| Formula | Space group | Method | Result |
|---|---|---|---|
| magnesium cadmium zinc telluride MgCd$_2$ZnTe$_4$ | I-4, no. 82 | r²SCANh | unit-cell volume 529.4 Å³; number of atoms in the cell 16 |
| intermetallic Ca$_8$Pd$_5$AuZn$_2$ | Fmm2, no. 42 | DFT-r2SCAN | volume of the unit cell 1557 Å³; number of formula units Z 4 |